DFT results

| compound | symmetry | case | method | remark | lowest plasmon resonance energy (max-conductivity or avg. polarization) [eV] |
|---|---|---|---|---|---|
| NiPd₂ZnAl₂ | Pmc2₁, no. 26 | - | r2SCAN, for the best-conducting or the mean polarisation | above a zero of ε1 at 2.43 eV that is too damped to count | 17.34 |
| La₅Sb₃ | P6₃/mcm, no. 193 | wavelength: 555, thickness: 10 | r2SCAN, for the best-conducting or the mean polarisation | above a zero of ε1 at 0.94 eV that is too damped to count | 12.39 |
| ZrNbSn | I4/mmm | - | r2SCAN, for the best-conducting or the mean polarisation | above a zero of ε1 at 1.18 eV that is too damped to count | 16.61 |
| Cs₈Te | I4/m, no. 87 | - | r2SCAN, for the best-conducting or the mean polarisation | - | 2.04 |
| TiRu₃O₈ | Immm, no. 71 | - | r2SCAN, for the best-conducting or the mean polarisation | above a zero of ε1 at 1.29 eV that is too damped to count | 10.54 |